Rb2NaMnF6 (space group No. 139) | r2SCAN+U | Curie temperature 0.75 K | mean-field ordering temperature 1.3 K | Weiss temperature 1.3 K | width of the magnon spectrum 0.55 meV | spin-wave stiffness coefficient 0.59 meV Å² | exchange stiffness 0.01 pJ/m; vs lab value: Curie-Weiss temperature -8 K (powder, magnetic susceptibility)
La2CrVS6 (space group No. 14) | r2SCAN | Curie temperature 78 K | mean-field ordering temperature 108 K | Weiss temperature 101 K | width of the magnon spectrum 43 meV | spin-wave stiffness coefficient 89 meV Å² | exchange stiffness 0.86 pJ/m
SrPd2F11 (space group No. 140) | r2SCAN | Curie temperature 52 K | mean-field ordering temperature 95 K | Weiss temperature 95 K | width of the magnon spectrum 154 meV